First-principles data

HSE06 fit to orders predicts that Fe3CrO6 [No. 8] (transition: Curie) has a HSE06 Weiss constant from a fit to ordered spin states of -1066 K.